DFT results

1. MnBrF (P21/m): r2SCAN+U+rVV10 largest spin moment within a sphere 4.20 μB
2. Nb₃ZrC₄ (R3̄m, rhombohedral): PBEsol+DMFT at 600 K with a fixed double counting magnetic ions' share of the states at the poorer edge of the gap by DMFT, taken as 0 if there is no gap or a wide band sets it 0.00 %
3. C18H12O4S4 (P-1): r2SCAN+rVV10 electrons per atom (filled shells, C 2p) 2.7, band centre from the valence band top (filled shells, C 2p) -5.34 eV, electrons per atom (filled shells, H 1s) 0.7, band centre from the valence band top (filled shells, H 1s) -6.22 eV, electrons per atom (filled shells, O 2p) 4.4, band centre from the valence band top (filled shells, O 2p) -4.38 eV
4. 4H-SiC (P63mc), S on C's site next to a vacancy of Si: r²SCAN (remark: S_C–v_Si can rearrange into a lower defect; v_Si can rearrange into a lower defect) binding energy (positive if they attract) (S_C(+2) + v_Si(-1) → S_C–v_Si(+1)) 3.41 eV, binding energy (positive if they attract) (S_C(+2) + v_Si(-2) → S_C–v_Si(0)) 4.52 eV, binding energy (positive if they attract) (S_C(+1) + v_Si(-2) → S_C–v_Si(-1)) 5.11 eV, binding energy (positive if they attract) (S_C(+1) + v_Si(-3) → S_C–v_Si(-2)) 5.54 eV
5. RhFeCa₂O₆ (P1̄, triclinic), (010) face, top layer O (out of CaO₂), then Rh: r²SCAN work function 5.47 eV
6. SrSF (Cmce): r²SCAN nearest neighbours (S–S) 2.11 Å, nearest neighbours (Sr–F) 2.49 Å
7. Al₂K₂Sb₂O₇ (P3̄m1, trigonal), T = 300 K: r²SCAN frequency below which heat is carried in 100 nm grains (50%) 64 cm-1
8. ScNbO4 (Pnc2), V on Sc's site, in the growth that favours it most: r2SCAN with HSE06 band edges formation energy with Fermi level at valence band top (charge +2) -5.23 eV, formation energy with Fermi level at valence band top (charge +1) -2.85 eV, formation energy with Fermi level at valence band top (charge 0) 0.11 eV, formation energy with Fermi level at valence band top (charge -1) 4.17 eV
9. GdCrO4 (I41/amd), (110) surface, 7.6 Å film: HSE12s magnetic moment 1.33 μB per atom
10. HfLa₂SrO₆ (R3, rhombohedral): r²SCAN vibrational free energy (50 K) 51 meV/atom, vibrational free energy (100 K) 49 meV/atom, vibrational free energy (200 K) 36 meV/atom, vibrational free energy (298 K) 15 meV/atom, vibrational free energy (600 K) -90 meV/atom, vibrational free energy (1000 K) -285 meV/atom
11. InMoF6 (R-3): r2SCAN+U elastic constant (C11) 43.4 GPa, elastic constant (C12) -2.5 GPa, elastic constant (C13) 26.3 GPa, elastic constant (C33) 70.4 GPa, elastic constant (C44) 42.0 GPa, elastic constant (C14) -20.0 GPa
12. Cd₈S₃Se₅ (P3m1, trigonal), neutral S monovacancy (VS) (site 3 of 3), supercell size: 48 atoms, reference: pure elements: HSE formation energy 3.14 eV